Computed values

Crystal & Symmetry & Theory & Result \\
\hline
SnIn$_2$GeO$_6$ & R3, #146 & DFT (PBEsol) & unit-cell volume (hexagonal axes, 30 atoms) 384.5 Å³; volume per atom 12.82 Å³ \\
WAl4 & Cm & r2SCAN meta-GGA & unit-cell volume 475.5 Å³; number of atoms in the cell 30 \\
VWN$_2$ & Imm2, #44 & AM05 & unit-cell volume (8 atoms) 73.71 Å³ \\
Cs$_2$CuAlI$_6$ & P4/mmm, #123 & DFT (PBE) & unit-cell volume 391.8 Å³; number of formula units Z 1; volume per atom 39.18 Å³ \\